Compound  Symmetry  Theory  Remark  Net magnetic moment [μB/formula unit]
tetragonal Ni<sub>5</sub>Pt  P4/mmm, No. 123  optPBE-vdW  -  3.29
SrIrGe2As  I4mm  r²SCAN  -  0.00
Sr2Eu2Bi2O  I4/mmm  r²SCAN+rVV10  -  14.0
monoclinic RuNiNd<sub>2</sub>  P2<sub>1</sub>/m, No. 11  r²SCAN  4f moments left out  0.00
tetragonal V<sub>3</sub>Rh<sub>4</sub>Ge<sub>6</sub>  I4/mmm, No. 139  PBE  another spin order may be lower  1.38
Li3Si  Cm  PBE  -  0.00
L12 PtNi<sub>3</sub>  Pm-3m, No. 221  PBE  -  2.35